First-principles data

When Sr3Pt4Ga4 (Immm) is calculated with r²SCAN, the width of hyperbolic range is 0.00 eV and the mean interband ε2 from 800 to 2500 nm is 30.
We ran r²SCAN on VCrIr2 (P4/mmm) and found that its width of hyperbolic range is 0.00 eV and its mean interband ε2 from 800 to 2500 nm is 66.
We ran r²SCAN on ScCu5Zn7 (Imm2) and found that its width of hyperbolic range is 0.00 eV and its mean interband ε2 from 800 to 2500 nm is 63.
We ran r²SCAN on ScMg2Zr (P4mm) and found that its width of hyperbolic range is 0.00 eV and its mean interband ε2 from 800 to 2500 nm is 43.
We ran r²SCAN on Ba2PdZn5 (Cmcm) and found that its width of hyperbolic range is 0.00 eV and its mean interband ε2 from 800 to 2500 nm is 50.
When BaScZn2 (P4/mmm) is calculated with r²SCAN, the width of hyperbolic range is 0.00 eV and the mean interband ε2 from 800 to 2500 nm is 24.
We ran r²SCAN on Sr2CuTe2F2 (P-4m2) and found that its width of hyperbolic range is 0.98 eV and its mean interband ε2 from 800 to 2500 nm is 3.2.
We ran r²SCAN on LaNiRhGaSn (P4/nmm) and found that its width of hyperbolic range is 0.00 eV and its mean interband ε2 from 800 to 2500 nm is 29.
We ran r²SCAN on BaNi2Zn3 (Cmcm) and found that its width of hyperbolic range is 0.00 eV and its mean interband ε2 from 800 to 2500 nm is 48.
We ran r²SCAN on Sc5InGe2 (I4/mcm) and found that its width of hyperbolic range is 0.00 eV and its mean interband ε2 from 800 to 2500 nm is 33.
When MgZrPd2Ga2 (P-3m1) is calculated with r²SCAN, the width of hyperbolic range is 0.00 eV and the mean interband ε2 from 800 to 2500 nm is 19.
When Mg8Zn2In (C2/m) is calculated with r²SCAN, the width of hyperbolic range is 0.00 eV and the mean interband ε2 from 800 to 2500 nm is 69.
We ran r²SCAN on Sr4Pt9Al13 (P-6m2) and found that its width of hyperbolic range is 0.00 eV and its mean interband ε2 from 800 to 2500 nm is 46.
We ran r²SCAN on Ca2Zn2Al (Immm) and found that its width of hyperbolic range is 0.00 eV and its mean interband ε2 from 800 to 2500 nm is 36.
We ran r²SCAN on Ti2TaCu (P4/mmm) and found that its width of hyperbolic range is 0.00 eV and its mean interband ε2 from 800 to 2500 nm is 45.
When In5Te (Cmmm) is calculated with r²SCAN, the width of hyperbolic range is 0.00 eV and the mean interband ε2 from 800 to 2500 nm is 83.
When Zr2TaRh (P4/mmm) is calculated with r²SCAN, the width of hyperbolic range is 0.00 eV and the mean interband ε2 from 800 to 2500 nm is 52.
We ran r²SCAN on Sc2Pd3Zn4 (C2/m) and found that its width of hyperbolic range is 0.00 eV and its mean interband ε2 from 800 to 2500 nm is 33.
We ran r²SCAN on CuZn2In (P2_1/m) and found that its width of hyperbolic range is 0.00 eV and its mean interband ε2 from 800 to 2500 nm is 68.
When Zr6IrP2 (P-62m) is calculated with r²SCAN, the width of hyperbolic range is 0.00 eV and the mean interband ε2 from 800 to 2500 nm is 41.
We ran r²SCAN on Mg3Ni2 (R-3) and found that its width of hyperbolic range is 0.00 eV and its mean interband ε2 from 800 to 2500 nm is 38.
We ran r²SCAN on Ca2Ir2InAl3 (Cm) and found that its width of hyperbolic range is 0.00 eV and its mean interband ε2 from 800 to 2500 nm is 27.
We ran r²SCAN on Y6GaS5 (C2/m) and found that its width of hyperbolic range is 0.00 eV and its mean interband ε2 from 800 to 2500 nm is 9.6.
When Y6MgRh2 (Immm) is calculated with r²SCAN, the width of hyperbolic range is 0.00 eV and the mean interband ε2 from 800 to 2500 nm is 39.
We ran r²SCAN on YRhPdGe2 (P4/nmm) and found that its width of hyperbolic range is 0.00 eV and its mean interband ε2 from 800 to 2500 nm is 33.
When Ca2Au2Hg3 (Cmmm) is calculated with r²SCAN, the width of hyperbolic range is 0.00 eV and the mean interband ε2 from 800 to 2500 nm is 39.
When Sr6RhIr (Amm2) is calculated with r2SCAN+rVV10, the width of hyperbolic range is 0.00 eV and the mean interband ε2 from 800 to 2500 nm is 22.
We ran r²SCAN on Ca2Ag3Al5 (P-4m2) and found that its width of hyperbolic range is 0.00 eV and its mean interband ε2 from 800 to 2500 nm is 29.
We ran r²SCAN on Zr5Ga (P4/mmm) and found that its width of hyperbolic range is 0.00 eV and its mean interband ε2 from 800 to 2500 nm is 43.
We ran r²SCAN on Ca2ZnAl (Amm2) and found that its width of hyperbolic range is 0.00 eV and its mean interband ε2 from 800 to 2500 nm is 32.
When Fe2PtAu (P4/mmm) is calculated with r²SCAN, the width of hyperbolic range is 0.00 eV and the mean interband ε2 from 800 to 2500 nm is 28.
When Pd2AuAl3 (P4/mmm) is calculated with r²SCAN, the width of hyperbolic range is 0.00 eV and the mean interband ε2 from 800 to 2500 nm is 8.8.